At the r2SCAN+rVV10 level, amorphous Si6C94 (at.%, mass density 2.103 g cm⁻³) (remark: a learned potential made the glass; this method failed its lab check; its conductivities tend to be low) shows a kAF (T = 100 K) of 0.414 W/(m·K), a kAF (T = 150 K) of 0.726 W/(m·K), a kAF (T = 200 K) of 1.02 W/(m·K), a kAF (T = 250 K) of 1.27 W/(m·K), a kAF (T = 400 K) of 1.78 W/(m·K) and a kAF (T = 500 K) of 1.98 W/(m·K). At the r2SCAN+rVV10 level, amorphous Ta80Ti20 oxide (remark: a learned potential made the glass; this method failed its lab check; its conductivities tend to be low) shows a kAF (T = 600 K) of 0.820 W/(m·K). According to r2SCAN+rVV10, amorphous La30Zr29Al24Hf17 oxide (remark: a learned potential made the glass; this method failed its lab check; its conductivities tend to be low) has a kAF (T = 100 K) of 0.401 W/(m·K), a kAF (T = 150 K) of 0.560 W/(m·K), a kAF (T = 200 K) of 0.677 W/(m·K), a kAF (T = 250 K) of 0.760 W/(m·K), a kAF (T = 400 K) of 0.891 W/(m·K) and a kAF (T = 500 K) of 0.931 W/(m·K).